First-principles data

1. Ta2NbSnS8 (space group Pmm2), at the lattice parameters of Ta2NbVS8: r2SCAN+D3(BJ) lowest zone-center optical phonon frequency (negative if imaginary) 27.34 1/cm